According to r²SCAN with spin–orbit coupling, holes in Ca4GeS5 in I4 has a thermopower at 600 K for a doping level of 1e+18 cm⁻³ of 686 μV/K, a thermopower at 600 K for a doping level of 1e+19 cm⁻³ of 488 μV/K, a thermopower at 600 K for a doping level of 1e+20 cm⁻³ of 289 μV/K and a thermopower at 600 K for a doping level of 1e+21 cm⁻³ of 84 μV/K. At the r2SCAN level, tetragonal Ru4RhGa5 intermetallic in P4/mmm shows a D(E_F) of 0.70 per eV per atom. At the GFN1-xTB (tight binding) level, monoclinic C4 Ge3 Pb1 in Pm shows a lowest zone-centre optic mode frequency (negative when imaginary) of 37.04 cm-1. At the r2SCAN level, spinel MgRh2O4 in Fd-3m shows a Mg-projected ⟨ω_ph⟩ of 326 cm-1, a Rh-projected ⟨ω_ph⟩ of 260 cm-1 and an O-projected ⟨ω_ph⟩ of 487 cm-1. According to r2SCAN, Mg2Al3CrS8 in R-3m (remark: without LO-TO splitting) has a highest Γ-point phonon frequency of 423 cm-1. According to r2SCAN, a (100) slab of orthorhombic Cd2 S3 Se2 Zn3 in Imm2 (slab thickness = 7.9 Å) has a specific surface energy of 0.43 J m-2. According to LDA, rhombohedral Y2Ru3Ni intermetallic in R-3m (in the Sc2Ru3Ni lattice) has a density of states within about 0.2 eV of the Fermi energy of 0.596 states/eV per atom. At the r2SCAN level, triclinic magnesium pyrosulfate in P-1 shows an avg. Bader charge (Mg) of 1.80 e, an avg. Bader charge (S) of 4.05 e and an avg. Bader charge (O) of -1.41 e. According to r2SCAN, a (001) slab of orthorhombic Ca2 N3 P1 in Cmce (N-terminated, with Ca beneath, from the bulk band edges) has an E_vac − E_VBM of 4.28 eV. According to r2SCAN, orthorhombic Au4PdSn3 intermetallic in Pmm2 has a ρ of 11.98 g/cm^3 and an average distance from the Pd site to its 6 nearest neighbors of 2.783 Å. At the r2SCAN level, V3Te in Pm-3n shows an atomic volume of 14.6 Å³ per atom. According to PBEsol, rhombohedral strontium zirconium nickel antimonide (SrZrNi2Sb2) in R3m has a density of states within about 0.2 eV of the Fermi energy of 0.203 states/eV per atom. At the r²SCAN+rVV10 level, PaN (111) on SiC2N4 (111) shows a minimum distance across the interface d_min of 2.36 Å and an interface dipole of -0.436 eV. At the r²SCAN with spin–orbit coupling level, orthorhombic barium copper scandium sulfide (BaCuScS3) in Cmcm (remark: The undoped crystal's own electrons and holes change the coefficient by 10 μV/K or more up to 10¹⁸ per cm³ at 900 K, and the second set's often at heavier doping and lower temperature too. Those values hang on the gap, and on giving electrons and holes the same relaxation time. r2SCAN usually makes a gap too narrow. HSE06 gives these bands a gap of 1.76 eV) shows a Seebeck coefficient S (undoped, DOS scattering, 600 K) of -386 μV/K and a Seebeck coefficient S (undoped, DOS scattering, 900 K) of -364 μV/K. According to r2SCAN, tetragonal LaCr4Al8 intermetallic in I4/mmm has a Cr quadrupolar coupling constant C_Q (absolute value) of 11.0 MHz and a Cr NQR frequency ν_NQR (highest line) of 5.82 MHz. At the rVV10 level, monoclinic zirconium titanium selenide (ZrTiSe4) in P2/m ((100)-plane biaxial strain: +3%, cell clamped out of plane) shows a lowest zone-centre optic mode frequency (negative when imaginary) of -85.76 cm-1.